When ScB3N4 (No. 44) is calculated with r2SCAN+rVV10, the cell volume V (16 atoms) is 153.6 Å³.

When Lu3Te2SeH3 (No. 155) is calculated with vdW-DF-cx, the volume of the unit cell (hexagonal axes) is 463.6 Å³ and the number of atoms in the cell is 27.

When rubidium ozonide (No. 14) is calculated with PET-MAD-S 1.6 (machine-learned potential), the unit cell volume is 278.6 Å³ and the number of atoms in the cell is 16.

When Hf2Ni2SiGe (P-4m2) is calculated with PBE, the unit-cell volume is 98.60 Å³ and the number of formula units Z is 1.

We ran r²SCAN on WMnB (Pnma) and found that its cell volume (12 atoms) is 127.6 Å³ and its volume per atom is 10.63 Å³.

We ran PBE on GaBi (No. 225) and found that its unit cell volume (8 atoms) is 216.2 Å³.

We ran r2SCAN+rVV10 on CeRbPo2 (No. 194) and found that its cell volume V (8 atoms) is 335.8 Å³ and its volume per atom is 41.98 Å³.

When Sr2Bi2O2S3 (C2/m) is calculated with r²SCAN, the unit cell volume is 411.8 Å³ and the number of atoms in the cell is 18.

We ran SevenNet-l3i5 (machine-learned potential) on SbSO (No. 139) and found that its unit cell volume is 217.6 Å³ and its number of formula units Z is 4.

When Mn4AgO8 (No. 87) is calculated with HSE06, the unit-cell volume is 274.3 Å³, the number of formula units Z is 2 and the volume per atom is 10.55 Å³.

We ran PBEsol on CdAgY (No. 12) and found that its conventional cell volume (Z = 4) is 262.6 Å³.

We ran rev-vdW-DF2 on MnTiI6 (R3) and found that its cell volume V (hexagonal axes) is 834.6 Å³ and its number of formula units Z is 3.

When CuNiAl12 (R-3) is calculated with EAM (force field), the cell volume V (hexagonal axes) is 669.5 Å³ and the number of formula units Z is 3.

We ran SevenNet-l3i5+D3(BJ) (machine-learned potential) on In8Te3Se3S2 (Pm) and found that its cell volume is 497.9 Å³ and its number of formula units Z is 1.

We ran r²SCAN on Ir2SrGe2 (No. 139) and found that its volume of the conventional unit cell is 190.4 Å³ and its number of formula units Z is 2.

We ran PET-OMat-S (machine-learned potential) on Ga2AuPd2 (No. 127) and found that its volume of the unit cell (Z = 2) is 159.1 Å³.

We ran PBE on NbBiBa2O6 (No. 123) and found that its volume of the conventional unit cell is 165.3 Å³ and its number of atoms in the cell is 10.

We ran BLYP on VTaZrSi6 (No. 3) and found that its volume of the unit cell (Z = 1) is 140.0 Å³ and its volume per atom is 15.56 Å³.

We ran PET-OMat-S (machine-learned potential) on Ni2VNb (No. 74) and found that its unit cell volume is 214.9 Å³, its number of formula units Z is 4 and its volume per atom is 13.43 Å³.

When BiAlCa2O6 (No. 14) is calculated with r²SCAN, the volume of the unit cell (20 atoms) is 234.5 Å³.

When AgNa2F3 (No. 71) is calculated with PBEsol, the volume of the conventional unit cell (12 atoms) is 159.1 Å³.

We ran r²SCAN on Ir2HfMg (No. 225) and found that its unit cell volume (Z = 4) is 255.7 Å³.

When Ti5Al11 (P4mm) is calculated with BEEF-vdW, the cell volume V (Z = 1) is 253.4 Å³.

When SnCd7 (No. 225) is calculated with rVV10, the conventional cell volume is 772.1 Å³, the number of formula units Z is 4 and the volume per atom is 24.13 Å³.